MS0 gives Al5Pt in #164 a volume of the conventional unit cell of 95.01 Å³, a number of formula units Z of 1 and a volume per atom of 15.83 Å³.
r2SCANh gives PbTiTeO6 in P-31c a volume of the conventional unit cell (Z = 2) of 251.6 Å³ and a volume per atom of 13.98 Å³.